| Compound | Symmetry | Method | Im ε_inter at ħω = 3 eV | Im ε_inter at ħω = 5 eV |
|---|---|---|---|---|
| Rh5 Sc2 Si2 Ti1 | P4/mbm, No. 127 | r2SCAN | 17 | 11 |